Ga3Co2Zr3 (P-62m) was studied in PET-OMat-S (machine-learned potential), where its unit cell volume (Z = 1) equals 135.3 Å³.
Au2Cu8Pt (Immm) was studied in r²SCAN, where its unit cell volume equals 298.3 Å³ and its number of atoms in the cell equals 22.
cubic MoC (Fm-3m) was studied in PBE, where its volume of the unit cell (8 atoms) equals 83.37 Å³ and its volume per atom equals 10.42 Å³.
SrMgIn2Zn2 (P-3m1) was studied in r²SCAN+rVV10, where its unit cell volume equals 139.8 Å³, its number of atoms in the cell equals 6 and its volume per atom equals 23.30 Å³.
Within HSE06, Be4SiC3N8 (C2) is found to have a cell volume V (Z = 2) of 211.4 Å³.
BeHg2ZnTe4 (R3m) was studied in r²SCAN, where its conventional cell volume (hexagonal axes, Z = 3) equals 731.3 Å³.
Within PET-OMat-S (machine-learned potential), FeZnO2 (P4/mmm) is found to have a unit cell volume (Z = 1) of 45.07 Å³.
Within r²SCAN, TcMgEu2O6 (C2/m) is found to have a unit cell volume of 238.6 Å³ and a number of formula units Z of 2.
Within PET-OMat-S (machine-learned potential), V4WRu (P4/mmm) is found to have a volume of the unit cell of 83.05 Å³ and a number of formula units Z of 1.
GaNiY (P-6m2) was studied in PBEsol, where its volume of the conventional unit cell (Z = 1) equals 54.17 Å³.
Within r²SCAN, Zr2Hf (P6/mmm) is found to have a unit cell volume (Z = 1) of 67.93 Å³ and a volume per atom of 22.64 Å³.
olivine-type Mg2GeS4 was studied in r²SCAN, where its unit cell volume (Z = 4) equals 576.8 Å³ and its volume per atom equals 20.60 Å³.
CaB2O4 (Pbcn) was studied in r²SCANh, where its cell volume (Z = 4) equals 306.3 Å³ and its volume per atom equals 10.94 Å³.
GeBi2SeTe3 (R3m) was studied in rVV10, where its unit cell volume (hexagonal axes, 21 atoms) equals 684.9 Å³.
Sc2Si2Te3Se3 (P1) was studied in r²SCAN, where its unit cell volume equals 291.5 Å³, its number of formula units Z equals 1 and its volume per atom equals 29.15 Å³.
CaCsH3 (Pm-3m) was studied in PET-OMAD-S (machine-learned potential), where its unit cell volume equals 93.51 Å³ and its number of atoms in the cell equals 5.
Within HSE06, PdTl2F3Br (Amm2) is found to have a volume of the conventional unit cell (14 atoms) of 334.2 Å³.
Within PBEsol, In4PAs2Sb (R3m) is found to have a conventional cell volume (hexagonal axes) of 697.3 Å³ and a number of formula units Z of 3.
Within EAM (force field), W3Co3Pt2 (Pmm2) is found to have a volume of the unit cell of 119.4 Å³ and a number of formula units Z of 1.
Ga2ScZr6N3 (C2/m) was studied in HISS, where its unit-cell volume equals 400.6 Å³ and its number of atoms in the cell equals 24.
Within r²SCAN+rVV10, CdO2H2 (Cm) is found to have a unit-cell volume of 196.0 Å³ and a number of atoms in the cell of 20.
Within PET-OMat-S (machine-learned potential), AuNaBr2 (R-3m) is found to have a conventional cell volume (hexagonal axes, 12 atoms) of 313.9 Å³ and a volume per atom of 26.16 Å³.
Al3Ga3InAs7 (Cm) was studied in PBEsol, where its unit cell volume (28 atoms) equals 658.6 Å³ and its volume per atom equals 23.52 Å³.
Pb6S2Te3Se (Cm) was studied in HISS, where its unit cell volume equals 740.0 Å³ and its number of formula units Z equals 2.
Within PET-OMat-S (machine-learned potential), Nb10Ta (C2/m) is found to have a cell volume V of 402.5 Å³, a number of formula units Z of 2 and a volume per atom of 18.30 Å³.
HgSb2SeSCl2 (Cm) was studied in r²SCAN, where its cell volume equals 405.3 Å³ and its number of formula units Z equals 2.
Within PBEsol, Ni5CoNb2 (C222) is found to have a unit cell volume (16 atoms) of 190.0 Å³ and a volume per atom of 11.88 Å³.
Within r²SCAN, Y3IrCuNiAl3 (P-62c) is found to have a volume of the unit cell (Z = 2) of 341.1 Å³ and a volume per atom of 18.95 Å³.
rock-salt LaS was studied in PBEsol, where its volume of the unit cell (Z = 4) equals 195.5 Å³.
Within r²SCAN, NaPF6 (R-3m) is found to have a unit-cell volume (hexagonal axes, Z = 3) of 273.1 Å³.
PaTl8Se6 (R-3) was studied in r²SCAN+rVV10, where its volume of the conventional unit cell (hexagonal axes, Z = 3) equals 1432 Å³ and its volume per atom equals 31.82 Å³.
Within r²SCAN, In4CuTi5 (P4/mmm) is found to have a volume of the unit cell of 181.2 Å³ and a number of formula units Z of 1.